First-principles data

| Compound | Symmetry | Case | Method | Remark | Result |
|---|---|---|---|---|---|
| monoclinic C10H8Cl4O6Pb | C2/c, monoclinic | - | r2SCAN+rVV10 shifted to the HSE06 gap | - | onset of direct absorption at 1 per μm 4.71 eV; calculated onset above band gap 0.04 eV; onset of direct absorption at 10 per μm 4.85 eV; direct absorption at 589 nm 0.00 per μm; efficiency of an ideal solar cell 0.5 μm thick by direct absorption 0.0 % |
| tetragonal CaCuO2 | P4/mmm, tetragonal | - | r2SCAN+U | - | free path beyond which half of the heat is carried at 300 K by the Boltzmann equation in r2SCAN+U 9.6 nm; share of the heat-carrying phonons' scattering that is by four-phonon collisions at 300 K by the Boltzmann equation in r2SCAN+U 15.0 %; share of the lattice thermal conductivity in r2SCAN+U at 300 K that is left in grains of 50 nm 73.5 % |
| cubic Y2(CO3)3 | I2_13, cubic | Li_{i} | DFT-HSE06 | further charges may be stable | transition level above valence band (+1/0) 6.01 eV; transition level below conduction band (+1/0) 1.72 eV |
| rhombohedral Zr2CBi | R-3m, rhombohedral | - | DFT-r2SCAN | - | colour CIELAB (L*) 79; colour CIELAB (a*) -8; colour CIELAB (b*) 10; colour CIELAB (C*) 12 |